DFT results

formula	symmetry	functional	remark	result
ordered AuCl0.5Br0.5	#123	DFT (PBEsol)	-	unit-cell volume 79.73 Å³; number of atoms in the cell 4
ordered Sn0.5Si0.5O2	#82	revPBE	-	unit-cell volume 216.8 Å³; number of atoms in the cell 12; volume per atom 18.07 Å³
CdPbSSe	#12	DFT (PBEsol)	-	unit-cell volume 382.0 Å³; number of formula units Z 4; volume per atom 23.88 Å³
scandium tantalate	#119	DFT (PBEsol)	-	unit-cell volume 157.4 Å³; number of atoms in the cell 12; volume per atom 13.12 Å³
Ru2Ba2AsPF2	#74	DFT (r2SCAN)	-	unit-cell volume 641.4 Å³; number of formula units Z 4
RuAcSbO	#129	DFT (r2SCAN)	-	unit-cell volume (8 atoms) 172.3 Å³
Ba8Zn7PdC8O24F16	#174	DFT (r2SCAN)	-	unit-cell volume (Z = 1) 805.1 Å³
Sc3AlGaN5	Imm2	MACE-MPA-0 (machine-learned potential)	-	unit-cell volume 211.3 Å³; number of formula units Z 2
Sn5Pb3Si2	Imm2	PET-MAD-S 1.6 (machine-learned potential)	-	unit-cell volume (20 atoms) 676.0 Å³; volume per atom 33.80 Å³
HgPbS2	#156	PET-MAD-S 1.6 (machine-learned potential)	-	unit-cell volume (4 atoms) 107.5 Å³; volume per atom 26.88 Å³
trigonal Cs3Bi2Cl9	P-3m1	DFT (PBE)	-	unit-cell volume 520.2 Å³; number of formula units Z 1
Ta2NbCN2	#187	DFT (PBE)	-	unit-cell volume (Z = 1) 66.76 Å³
Ga2Ni2BaO7	#15	PBE+U	-	unit-cell volume 736.8 Å³; number of atoms in the cell 48
WSSe	#58	PET-OMat-S+D3(BJ) (machine-learned potential)	-	unit-cell volume 225.4 Å³; number of formula units Z 4; volume per atom 18.78 Å³
copper diphosphide	#14	PET-OMAD-S+D3(BJ) (machine-learned potential)	-	unit-cell volume (Z = 4) 179.9 Å³
SnGe	#186	DFT (PBEsol)	-	unit-cell volume 114.3 Å³; number of formula units Z 2
KSr3Ta4O12	P-6m2	DFT (r2SCAN)	-	unit-cell volume (Z = 1) 277.4 Å³; volume per atom 13.87 Å³
ilmenite-type manganese metastannate	-	r2SCAN+rVV10	not the ground state	unit-cell volume (hexagonal axes) 357.5 Å³; number of formula units Z 6
MnGe3Te4	#65	DFT (PBE)	-	unit-cell volume (16 atoms) 422.7 Å³
In6N5As	P31m	GAM	-	unit-cell volume (12 atoms) 220.6 Å³
Pt2Co3Fe5	#123	PET-OMat-S (machine-learned potential)	-	unit-cell volume 124.8 Å³; number of atoms in the cell 10
Sn12Rh4TiCa3	#132	DFT (r2SCAN)	-	unit-cell volume (Z = 4) 1850 Å³; volume per atom 23.12 Å³
BaCaZn	Cmcm	DFT (r2SCAN)	-	unit-cell volume 468.8 Å³; number of atoms in the cell 12; volume per atom 39.07 Å³
UCeSb2	#164	DFT (r2SCAN)	-	unit-cell volume (Z = 1) 134.9 Å³
ε-dititanium nitride	-	MACE-MPA-0 (machine-learned potential)	-	unit-cell volume (Z = 2) 73.85 Å³
Pb3Sn3Ge6Si8	#6	PET-MAD-S 1.6 (machine-learned potential)	-	unit-cell volume 522.2 Å³; number of atoms in the cell 20
Y3Ni3Zn	Cmcm	DFT (r2SCAN)	-	unit-cell volume 526.1 Å³; number of atoms in the cell 28
MgV3Si2O8	Cmcm	r2SCAN+U	-	unit-cell volume (Z = 8) 1103 Å³
Mg3CdS4	I-42m	r2SCAN+rVV10	-	unit-cell volume 369.4 Å³; number of formula units Z 2
gallium arsenide	#166	PET-OMAD-S (machine-learned potential)	-	unit-cell volume (hexagonal axes, Z = 6) 276.5 Å³
Ru5Nb2B2Sb	#127	DFT (r2SCAN)	-	unit-cell volume 266.8 Å³; number of formula units Z 2; volume per atom 13.34 Å³
Nb4FeIr3	I4/mmm	hybrid DFT (HSE06)	-	unit-cell volume (16 atoms) 244.7 Å³